Calculations on CaLa2GeO6 (R-3) with DFT-PBEsol yield a unit cell volume (hexagonal axes) of 389.8 Å³ and a number of atoms in the cell of 30. With DFT-PBEsol, we obtain for trigonal Li3YSb2 (P-3m1, #164) a cell volume V of 123.5 Å³ and a number of atoms in the cell of 6. Calculations on AgIn3Sb3 (I4mm) with PET-OMat-S (machine-learned potential) (remark: doubtful: it relaxed to a cell whose proportions differ from the given one's by over 8%) yield a unit cell volume of 362.7 Å³ and a number of formula units Z of 2. With MS-PBEl, we obtain for BaSrPdAg (F-43m) a unit cell volume of 484.8 Å³, a number of atoms in the cell of 16 and a volume per atom of 30.30 Å³. Calculations on tetragonal Sc4Ru3Pd (P4/mmm, #123) with DFT-PBEsol yield a unit cell volume (8 atoms) of 129.0 Å³. Calculations on hexagonal TaVN2 (P-6m2, #187) with PET-OMAD-S (machine-learned potential) yield a unit cell volume of 38.35 Å³, a number of formula units Z of 1 and a volume per atom of 9.589 Å³. With revPBE+D3, we obtain for A15 Mo3Ga (Pm-3n) a cell volume V of 116.8 Å³ and a number of atoms in the cell of 8. Calculations on zinc blende SiC with GFN1-xTB (tight binding) yield a unit-cell volume of 90.17 Å³, a number of atoms in the cell of 8 and a volume per atom of 11.27 Å³. Calculations on monoclinic Ge8Bi2AsP3 (Pm, #6) with DFT-PBEsol yield a conventional cell volume (14 atoms) of 282.2 Å³. Calculations on triclinic CdCoO3 (P-1, #2) with r2SCAN+U yield a cell volume V of 109.3 Å³, a number of formula units Z of 2 and a volume per atom of 10.93 Å³. With DFT-PBEsol, we obtain for rhombohedral AgBC4PN3 (R3m, #160) a conventional cell volume (hexagonal axes, 30 atoms) of 598.6 Å³. Calculations on In2Si2O7 (C2/m) with r2SCAN+rVV10 yield a unit-cell volume of 261.8 Å³, a number of atoms in the cell of 22 and a volume per atom of 11.90 Å³. Calculations on EuMg5 (P6/mmm) with DFT-HSE06 yield a volume of the conventional unit cell of 165.9 Å³ and a number of atoms in the cell of 6. With DFT-r2SCAN, we obtain for cubic Na3Ag5Se4 (P-43m, #215) a unit cell volume of 270.4 Å³ and a number of formula units Z of 1. With r2SCAN+U, we obtain for tetragonal K2MnV2O7 (P-42_1m, #113) a unit-cell volume of 409.4 Å³ and a number of formula units Z of 2. Calculations on orthorhombic Cd3SnSe5 (C222, #21) with r2SCAN+rVV10 yield a volume of the unit cell of 3078 Å³ and a number of atoms in the cell of 108. With DFT (LDA), we obtain for tetragonal GaRh3 (I4/mmm, #139) a volume of the conventional unit cell (Z = 2) of 106.9 Å³. With PET-OMat-S (machine-learned potential), we obtain for trigonal Ca3Zn3S4Te2 (P3m1, #156) a unit-cell volume (Z = 1) of 341.1 Å³ and a volume per atom of 28.43 Å³. Calculations on Sb2Te3 (R-3m) with HSE06+D3 yield a unit cell volume (hexagonal axes) of 456.4 Å³ and a number of formula units Z of 3. Calculations on orthorhombic Hf2SeBr5 (Amm2, #38) with rev-vdW-DF2 yield a cell volume of 485.3 Å³ and a number of formula units Z of 2. With rMS-RPBEl, we obtain for kullerudite (NiSe2) a cell volume of 106.8 Å³ and a number of atoms in the cell of 6. With PET-MAD-S 1.6 (machine-learned potential), we obtain for Ca2Ir2GaSi (P4mm) a unit cell volume (Z = 1) of 123.4 Å³. With DFT-r2SCAN, we obtain for Cs3AlF6 (R-3c) a unit cell volume (hexagonal axes, 60 atoms) of 1292 Å³ and a volume per atom of 21.54 Å³. With PET-MAD-S 1.6+D3(BJ) (machine-learned potential), we obtain for orthorhombic KTlAl2F8 (Cmmm, #65) a unit-cell volume of 315.7 Å³ and a number of atoms in the cell of 24. With DFT-PBEsol, we obtain for rhombohedral PbSnO3 (R-3c, #167) a volume of the unit cell (hexagonal axes, 30 atoms) of 404.2 Å³ and a volume per atom of 13.47 Å³. Calculations on hexagonal Ti9S10 (P-6m2, #187) with DFT-PBE yield a conventional cell volume of 304.6 Å³ and a number of atoms in the cell of 19. Calculations on Ba4Zn3Fe2Si3O16 (P21) with DFT-r2SCAN yield a unit-cell volume of 835.5 Å³, a number of atoms in the cell of 56 and a volume per atom of 14.92 Å³. With DFT-PBEsol, we obtain for hexagonal ScGaP (P-62m, #189) a unit cell volume (Z = 3) of 149.7 Å³. With DFT (LDA), we obtain for Zn4Te3Se (P-43m) a unit cell volume of 205.5 Å³ and a number of atoms in the cell of 8. With r2SCAN+D3(BJ), we obtain for monoclinic Mg4S3Te (Pm, #6) a volume of the unit cell of 394.1 Å³ and a number of formula units Z of 2. Calculations on monoclinic In4Se3S (Pm, #6) with MACE-MPA-0+D3(BJ) (machine-learned potential) yield a cell volume V of 235.1 Å³ and a number of atoms in the cell of 8. Calculations on triclinic SrTiTeO5 (P-1, #2) with DFT-r2SCAN yield a unit-cell volume of 1119 Å³ and a number of formula units Z of 10.